DFT results

Sc4ZrFe5 (P4/mmm)
functional: CHGNet 0.3.0 (machine-learned potential)
volume of the conventional unit cell (Z = 1): 154.3 Å³
volume per atom: 15.43 Å³

tetragonal La3Ga (P4/mmm, #123)
functional: HSE06
remark: doubtful: it relaxed to a cell whose proportions differ from the given one's by over 8%
volume of the conventional unit cell (4 atoms): 132.1 Å³
volume per atom: 33.02 Å³

hexagonal Zr4SbN3 (P63/mmc, #194)
functional: r2SCAN
volume of the conventional unit cell (Z = 2): 233.6 Å³

tungstenite (WS2) (P63/mmc, #194)
functional: r2SCAN+rVV10
volume of the conventional unit cell: 108.8 Å³
number of atoms in the cell: 6

hexagonal MnNi3 (P-6m2, #187)
functional: MEAM (force field)
volume of the conventional unit cell: 45.37 Å³
number of formula units Z: 1
volume per atom: 11.34 Å³

tetragonal MgCdSe2 (P4/mmm, #123)
functional: MACE-MPA-0 (machine-learned potential)
volume of the conventional unit cell (4 atoms): 89.81 Å³
volume per atom: 22.45 Å³

orthorhombic MgLaScPt2 (F222, #22)
functional: HSE12s
volume of the conventional unit cell: 440.6 Å³
number of atoms in the cell: 20

Fe2SeTe (P-6m2)
functional: MACE-MPA-0 (machine-learned potential)
volume of the conventional unit cell: 69.60 Å³
number of formula units Z: 1

rhombohedral C3H12AlN (R3m, #160)
functional: rVV10
volume of the conventional unit cell (hexagonal axes): 469.1 Å³
number of atoms in the cell: 51

monoclinic NaLiZn3O4 (Cm, #8)
functional: r2SCAN
volume of the conventional unit cell: 204.8 Å³
number of atoms in the cell: 18

tetragonal MgCdS2 (P-4m2, #115)
functional: PBEsol
volume of the conventional unit cell (4 atoms): 94.34 Å³

monoclinic KSnFI2 (P21/m, #11)
functional: r2SCAN+D3(BJ)
volume of the conventional unit cell (Z = 2): 317.7 Å³
volume per atom: 31.77 Å³

orthorhombic La6Ag2Al (Immm, #71)
functional: r2SCAN
volume of the conventional unit cell: 1137 Å³
number of atoms in the cell: 36

hexagonal Rb2NaAs (P63/mmc, #194)
functional: r2SCAN
volume of the conventional unit cell (8 atoms): 287.5 Å³

Li2InAlSe3S (Cm)
functional: HSE06
volume of the conventional unit cell: 376.6 Å³
number of atoms in the cell: 16
volume per atom: 23.54 Å³

rock salt SnTe (Fm-3m, #225)
functional: optB88-vdW
volume of the conventional unit cell: 270.1 Å³
number of formula units Z: 4